Simulation summary

formula, symmetry, functional, remark, result
Gd3Al2, P42/mnm, r2SCAN meta-GGA, -, magnetic moment per formula unit 24.76 μB
Fe4Co4SiGe3, "Cm, monoclinic", HSE12s, "doubtful: the cells may be in different spin or electronic states, so their differences needn't come from the stated change; another spin order may be lower", magnetic moment per formula unit 17.76 μB
Ti3Ru2Al3, "Pmm2, orthorhombic", DFT (PBE), another spin order may be lower, net moment 0.58 μB/formula unit
LiErO2, "I41/amd, tetragonal", HSE06 hybrid DFT, other calculations of this phase find no net moment, magnetic moment 3.0 μB per formula unit
Ba3Mn2Se8, "R-3m, rhombohedral", revPBE, another spin order may be lower, net magnetic moment per f.u. 4.02 Bohr magnetons
Cs2CaSnO4, "Pnma, orthorhombic", r2SCAN meta-GGA, -, magnetic moment 0.00 μB/formula unit
Fe3Al, Immm, DFT (PBEsol), -, total magnetic moment 5.76 μB per formula unit
ZrTa6B4C5, "R3m, rhombohedral", r2SCAN meta-GGA, -, total spin moment 0.00 μB/formula unit
Mg4HgS5, R-3m, r²SCAN+rVV10, -, total spin moment 0.00 μB/formula unit
VNi, "P4/mmm, tetragonal", DFT (PBE), -, total spin moment per formula unit 0.00 μB
Fe3CoPd2, "P3m1, trigonal", MS2, another spin order may be lower, total spin moment 10.99 μB/formula unit
La4P3, R-3m, r²SCAN+rVV10, -, total magnetic moment 0.41 μB per formula unit
Ag2BeSiO4, "Pca21, orthorhombic", HSE06 hybrid DFT, -, magnetic moment 0.00 μB/formula unit
TiBi, "P4/nmm, tetragonal", DFT (PBE), -, total magnetic moment per formula unit 0.00 μB
Hg4InGa7O16, "Pmc21, orthorhombic", r²SCAN+rVV10, -, total magnetic moment 0.00 μB/formula unit
La3S4, "I4/mmm, tetragonal", r2SCAN meta-GGA, -, total spin moment 0.00 μB/formula unit